First-principles data

formula, method, density [g cm⁻³], cohesive energy per atom [eV/atom]
cubic CsFeO2, r2SCAN+rVV10, 4.86, 4.66